BaYCo4P4 (P4/mmm, #123) by r2SCAN => bulk modulus K 105 GPa
Li4Mn3FeO8 (R-3m, #166) by r2SCAN+U => site-projected magnetic moment of Mn 3.38 μB, site-projected magnetic moment of Fe -3.93 μB